Calculated properties

crystal, space group, functional, crystallographic density Dx [g/cm³], energy relative to competing phases [meV atom⁻¹], cohesive energy Ec [eV/atom]
ordered BaCd0.8Zn1.2O3, "Immm, No. 71", r2SCAN meta-GGA, 6.81, 34, 4.12
ordered Ba0.5Ca0.5Hg2P2, "I-4m2, No. 119", r2SCAN meta-GGA, 6.50, 83, 2.46